Simulation summary

Compound; Symmetry; Case; Functional; Remark; Result
orthorhombic Cu6ZnIn; #25; -; r2SCAN; -; "magnitude of e²qQ/h at the In site 21.9 MHz; highest In NQR frequency 3.39 MHz"
monoclinic Tl3NdDy2Te6; #12; -; r²SCAN+rVV10; 4f levels left out; "energy above the convex hull 2 meV/atom; crystallographic density Dx 7.40 g/cm3; formation energy with SOC -1.202 eV/atom"
orthorhombic Sr3As2; #62; -; r²SCAN+rVV10 shifted to the HSE06 gap; -; "calculated absorption threshold measured from the band-gap energy 0.16 eV; absorption threshold for vertical transitions at α = 10 μm⁻¹ 2.24 eV; α_direct at λ = 589 nm 7.4 per μm; theoretical maximum power conversion efficiency of a 0.5 μm thick solar cell from direct absorption 27.3 %"
trigonal Hf4Al2CB; #164; -; MS-PBEl; -; E_form -0.55 eV/atom
Sr3Rh7Sn2; R-3m; -; r2SCAN; -; "number of electrons in occupied 4d states per Rh atom 8.5; band center ε_4d − EF of occupied Rh states -2.18 eV; number of electrons in occupied 5s states per Sn atom 1.4; band center ε_5s − EF of occupied Sn states -8.20 eV; number of electrons in occupied 5p states per Sn atom 2.6; band center ε_5p − EF of occupied Sn states -3.82 eV"
monoclinic MnHPO3; #14; -; r²SCAN+U; -; "Néel temperature 16 K; T_MFA 24 K; Weiss constant θ -14 K; magnon band width 3.6 meV; largest spin-wave velocity 1.0 km/s; minimum magnon velocity v_min 0.58 km/s"
scheelite-type BaWO4; -; +2.4% shear deformation between [110] and [001]; r2SCAN; -; lowest q = 0 optical phonon frequency ν_opt (minus sign if imaginary) 61.78 cm^-1
orthorhombic Nb6AgBi; #63; -; r2SCAN; -; bulk modulus K 110 GPa
orthorhombic NbNiB; #63; -; r2SCAN; -; "a-axis resistivity at room temperature 20 μΩ cm; ρb(300 K) 66 μΩ cm; resistivity ρc at room temperature 24 μΩ cm"
triclinic C8H5BrN2S; #2; -; r²SCAN+rVV10 shifted to the HSE06 gap; -; "principal refractive index at 589 nm (17° from b) 1.61; index of refraction at 589 nm along a principal axis tilted 39° from a 2.07; refractive index at 589 nm at 30° to the c axis 2.49"
SrAu4Ga4; P42/nmc; -; r2SCAN; -; E_form -0.43 eV/atom
Sr4Cu2N; I4/mmm; -; PBEsol; -; "electronic density of states near the Fermi level (within about 0.2 eV) 0.520 states/eV per atom; VRH shear modulus G 16.66 GPa; VRH Young's modulus 42.94 GPa; c11 69.82 GPa; c12 10.16 GPa; c13 23.77 GPa"